DFT results

Cu6Au (R-3m) was studied in r²SCAN, where its spectral reflectance R(λ) at 450 nm equals 61 %, its spectral reflectance R(λ) at 550 nm equals 69 %, its spectral reflectance R(λ) at 633 nm equals 75 % and its spectral reflectance R(λ) at 650 nm equals 78 %.
Within r²SCAN, LaIr<sub>4</sub>In<sub>2</sub>Ge<sub>4</sub> (I-42m) is found to have a spectral reflectance R(λ) at 450 nm of 47 %, a spectral reflectance R(λ) at 550 nm of 49 %, a spectral reflectance R(λ) at 633 nm of 43 % and a spectral reflectance R(λ) at 650 nm of 42 %.
Within r²SCAN, NaHoP<sub>2</sub>O<sub>7</sub> (P2<sub>1</sub>/c) (T/K = 300) is found to have a grain-interior phonon thermal conductivity parallel to a at 100 nm grain size of 0.97 W/m·K, a lattice thermal conductivity along the b axis within a single 100 nm grain of 1.1 W/m·K and a κ<sub>L</sub> ∥ c (within one 100 nm grain) of 1.2 W/m·K.
Within r²SCAN, CaAg (Pm-3m) is found to have an interband contribution to ε<sub>2</sub> at 3 eV of 3.8 and an interband contribution to ε<sub>2</sub> at 5 eV of 2.5.
Sb<sub>i</sub> in KCdSb (P4/nmm) was studied in r2SCAN+rVV10 with HSE06 band edges, where its (0/+1) CTL above the VBM equals 0.35 eV and its (0/+1) CTL below the CBM equals 0.02 eV.
Mg<sub>2</sub>TiSiN<sub>4</sub> (Pmn2<sub>1</sub>) ((001) biaxial strain, ε = +1.5%) was studied in HSE, where its calculated minimum direct band gap equals 4.306 eV, its elastic strain energy equals 4.543 meV atom⁻¹ and its avg. in-plane stress (+ = tension) equals 4.279 GPa.
Within r2SCAN+rVV10 with HSE06 band edges, Nb on Ti's site in TiSnO3 (P21/m) is found to have a 300 K emission peak width (FWHM) for capture of a VBM hole by the 0 charge state of 0.60 eV.
CdV<sub>2</sub>O<sub>6</sub> (C2/m) was studied in r²SCAN, where its electron effective mass along a direction 3° from [001] equals 3.1 m_0, its electron effective mass m<sub>e</sub>* along the b direction equals 3.5 m_0 and its electron eff. mass (3° off the (100) normal) equals 24 m_0.
Within r²SCAN, Cu<sub>2</sub>ZnSiTe<sub>2</sub>S<sub>2</sub> (C2) is found to have a rate of change of band-gap energy with temperature at room temperature of -0.34 meV/K, a ΔE<sub>g</sub>(ZPR) of -75 meV, an E<sub>g</sub>(300 K) − E<sub>g</sub>(static lattice) of -137 meV, a band gap shift ΔE<sub>g</sub> at room temperature relative to 0 K of -62 meV and an average electronic dielectric constant of 8.80.
The (110) surface of AuSn4Sb (C2/c) (11.4 Å film) was studied in GGA-PBEsol, where its WF equals 4.06 eV.
Within r2SCAN+rVV10, Pmc21 AlInN2(100) [wurtzite (11-20)] on P63mc PbI2(0001) [4H polytype] is found to have a W<sub>sep</sub> of 0.37 J m⁻², a smallest cross-interface atomic separation of 2.36 Å and an interface dipole Δ of 0.35 eV.
Within r2SCAN+rVV10, a bilayer of ScCl<sub>3</sub> is found to have a work of separation W<sub>sep</sub> of 0.165 J m⁻², an interlayer sliding stiffness of 9.8 GPa/nm and an interlayer gap between outermost atomic planes of 3.055 Å.
CsK2PuF6 (R3) was studied in r2SCAN+U, where its mean Cs Bader volume equals 37.9 Å3, its mean K Bader volume equals 20.2 Å3, its mean Pu Bader volume equals 20.1 Å3 and its mean F Bader volume equals 19.0 Å3.
Mg<sub>2</sub>Ti<sub>3</sub>O<sub>8</sub> (P6<sub>3</sub>mc) was studied in r2SCAN+rVV10, where its cell volume per atom equals 10.8 Å^3/atom.
ZrHg<sub>3</sub> (Pm-3m) was studied in r²SCAN, where its closest Zr–Hg contact distance equals 3.12 Å.
Within r²SCAN, Rb<sub>3</sub>AuSn<sub>4</sub> (Pmmn) is found to have an E<sub>form</sub> of -0.39 eV per atom.